the RPA on formation and cohesion (on r²SCAN's orbitals) gives Co3Fe2Ge [P-3m1, #164] (remark: from ferromagnetic hcp Co) a formation energy from exact exchange plus RPA correlation (EXX+RPA) of -0.13 eV per atom.
the RPA on formation and cohesion (on r²SCAN's orbitals) gives B2 ScMg [Pm-3m] a formation energy from exact exchange plus RPA correlation (EXX+RPA) of -0.05 eV per atom and a RPA cohesive energy of 2.70 eV per atom.
the RPA on formation and cohesion (on r²SCAN's orbitals) gives 2H delafossite CuO2Y a formation energy from exact exchange plus RPA correlation (EXX+RPA) of -2.65 eV per atom and a RPA cohesive energy of 5.76 eV per atom.
the RPA on formation and cohesion (on r²SCAN's orbitals) predicts that AsF5 [R32] has a formation energy from exact exchange plus RPA correlation (EXX+RPA) of -2.18 eV per atom and a RPA cohesive energy of 3.25 eV per atom.
the RPA on formation and cohesion (on r²SCAN's orbitals) gives tantalum dioxide fluoride [P3_121, #152] a formation energy from exact exchange plus RPA correlation (EXX+RPA) of -3.14 eV per atom and a RPA cohesive energy of 6.56 eV per atom.